Simulation summary

| Compound | Space group | Method | Remark | Result |
|---|---|---|---|---|
| Ru₂Ba₂As₂N | C2/m | r²SCAN | - | C11 174 GPa; C12 47.8 GPa; C13 42.2 GPa; C22 124 GPa; C23 54.0 GPa; C33 95.3 GPa |
| Pt₆VMg | P4/mmm | r²SCAN | - | C11 340 GPa; C12 178 GPa; C13 177 GPa; C33 334 GPa; C44 121 GPa; C66 125 GPa |
| Cu₂Bi₂YO₄Te₂ | I4/mmm | r2SCAN+rVV10 | - | C11 146 GPa; C12 77.5 GPa; C13 38.0 GPa; C33 87.3 GPa; C44 33.8 GPa; C66 63.2 GPa |
| VRhIrZn | Pmm2 | r²SCAN | - | C11 334 GPa; C12 168 GPa; C13 208 GPa; C22 337 GPa; C23 207 GPa; C33 273 GPa |
| Rh₃MgSr₃ | Cmcm | r²SCAN | - | C11 85.2 GPa; C12 33.5 GPa; C13 38.9 GPa; C22 74.1 GPa; C23 43.6 GPa; C33 90.3 GPa |
| Al₆Ga₂Mg | C2/m | r²SCAN | - | C11 103 GPa; C12 60.9 GPa; C13 62.5 GPa; C22 108 GPa; C23 58.7 GPa; C33 110 GPa |
| Ga₅AgTe₈ | C2 | r2SCAN+rVV10 | - | C11 64.1 GPa; C12 28.2 GPa; C13 12.6 GPa; C22 54.6 GPa; C23 28.4 GPa; C33 63.9 GPa |
| Sb₄O₆I | C2/m | r2SCAN+rVV10 | elastically unstable | C11 58.0 GPa; C12 10.1 GPa; C13 16.1 GPa; C22 153 GPa; C23 11.5 GPa; C33 45.4 GPa |
| CuMnCr4Se8 | F-43m | r²SCAN | - | C11 109 GPa; C12 60.1 GPa; C44 29.2 GPa |
| Zn₄IrNi₃ | Pmmm | r²SCAN | - | C11 221 GPa; C12 169 GPa; C13 167 GPa; C22 307 GPa; C23 80.9 GPa; C33 298 GPa |
| Ag₂SiTe₃ | Cc | r2SCAN+rVV10 | - | C44 14.1 GPa; C55 7.6 GPa; C66 13.8 GPa; C15 11.4 GPa; C25 -2.3 GPa; C35 0.6 GPa |
| Er2Sn2O7 | Fd-3m | r²SCAN | - | C11 351 GPa; C12 113 GPa; C44 98.2 GPa |
| GaInMgS₄ | Imma | r²SCAN | - | C44 51.8 GPa; C55 48.6 GPa; C66 25.2 GPa |
| Pr3TiSb5 | P63/mcm | r2SCAN+rVV10 | - | C11 120 GPa; C12 51.1 GPa; C13 36.8 GPa; C33 129 GPa; C44 34.2 GPa |
| RhNi₃Fe₂ | Cmmm | r²SCAN | - | C11 270 GPa; C12 171 GPa; C13 169 GPa; C22 261 GPa; C23 170 GPa; C33 300 GPa |
| BiAg₄Pd₃ | I4/mmm | r²SCAN | - | C11 136 GPa; C12 108 GPa; C13 97.9 GPa; C33 131 GPa; C44 32.2 GPa; C66 39.3 GPa |
| ZnIr₅Ti₆ | C2/m | r²SCAN | - | C46 15.0 GPa |
| AgNi₉V₂ | P4/mmm | r²SCAN | - | C11 304 GPa; C12 179 GPa; C13 170 GPa; C33 304 GPa; C44 124 GPa; C66 143 GPa |
| Al₂ZnTe₂Se₂ | P1 | r2SCAN+rVV10 | - | C11 59.5 GPa; C12 29.6 GPa; C13 33.4 GPa; C22 61.5 GPa; C23 32.5 GPa; C33 64.7 GPa |
| Sc2VO4(AsO4) | I-4m2 | r²SCAN | - | C11 274 GPa; C12 70.5 GPa; C13 114 GPa; C33 344 GPa; C44 55.0 GPa; C66 36.1 GPa |
| ZnSrSi₂ | Cmcm | r²SCAN | - | C11 85.8 GPa; C12 31.5 GPa; C13 44.6 GPa; C22 154 GPa; C23 46.4 GPa; C33 113 GPa |
| sodium hexafluoroferrate (Na₃FeF₆) | P2₁/c | r2SCAN+U | - | C44 28.1 GPa; C55 22.0 GPa; C66 30.6 GPa; C15 -1.6 GPa; C25 -3.8 GPa; C35 8.1 GPa |
| Ti2Pd3Au4 | C2/m | r²SCAN | - | C46 -2.7 GPa |
| molybdenum sesquisulfide (Mo₂S₃) | P2₁/m | r²SCAN | - | C44 67.3 GPa; C55 73.6 GPa; C66 67.1 GPa; C15 9.4 GPa; C25 14.5 GPa; C35 18.1 GPa |